crystal	space group	case	method	surface energy [J/m2]
YMg2In3	Pmmm	(103) surface	DFT (r2SCAN)	0.75
(100)-oriented cubic MgO2 surface	-	-	DFT (r2SCAN)	1.04
(11-20)-oriented hexagonal La3MgSb5 surface	P63/mcm, #193	-	DFT (r2SCAN)	0.59
(201)-oriented orthorhombic LuPt2Si surface	Pnma, #62	-	DFT (r2SCAN)	1.58
(123)-oriented orthorhombic Mg6In5Sn surface	Immm, #71	terminated by Mg6In5Sn over Mg6In5Sn	DFT (r2SCAN)	0.50
(101)-oriented tetragonal Tc5Si3 surface	I4/mcm, #140	-	DFT (r2SCAN)	2.15
MnSeO4·5H2O	P-1	(011) surface, ending in O (out of OH) over half a plane of H, H (out of OH) and H	r²SCAN+U+rVV10	0.32
SrAg4Cd	P-6m2	(10-10) surface	DFT (PBEsol)	0.81
(001)-oriented orthorhombic Ti5C4O surface	Immm, #71	22.8 Å thick film	r²SCAN+rVV10	3.88
(105)-oriented tetragonal Ba2MnCd2As2O2 surface	I4/mmm, #139	-	DFT (r2SCAN)	0.52
orthorhombic LiTiO(PO4)	Pnma, #62	(010) surface plane, terminated by half a plane of Li over O	DFT (r2SCAN)	0.96
(21-34)-oriented rhombohedral Bi6TeO12 surface	R-3, #148	terminated by 2 O over 2 O and Bi6TeO4	DFT (r2SCAN)	0.65